Calculated properties

When La4IrTeS2 [No. 10] is calculated with r²SCAN+rVV10, the states at the Fermi level is 0.63 per eV per atom.
When ScAuSi [No. 62] is calculated with r2SCAN, the states at the Fermi level is 0.18 per eV per atom.
When Ta4NbIn [No. 12] is calculated with r2SCAN, the states at the Fermi level is 0.69 per eV per atom.
We ran r2SCAN on LaIrAl5 [No. 123] and found that its states at the Fermi level is 0.24 per eV per atom.
When Sr2Ir4ZnSn3 [P-4m2] is calculated with r2SCAN, the states at the Fermi level is 0.37 per eV per atom.
We ran r2SCAN on FePd5Al2 [Pbam] and found that its states at the Fermi level is 0.36 per eV per atom.
We ran r2SCAN on Sm3Ni6Ga2 [No. 229] and found that its states at the Fermi level is 0.72 per eV per atom.
When Mg5In6Ga [No. 71] is calculated with r2SCAN, the states at the Fermi level is 0.36 per eV per atom.